DFT results

Ba3 Nb1 S9 Sr1 Ta1 (space group P3m1, trigonal) by hybrid DFT (HSE06) => volume 27.3 Å³ per atom
O1 Pb2 Po1 (space group P4/nmm, tetragonal) by BEEF-vdW => volume 29.5 Å³ per atom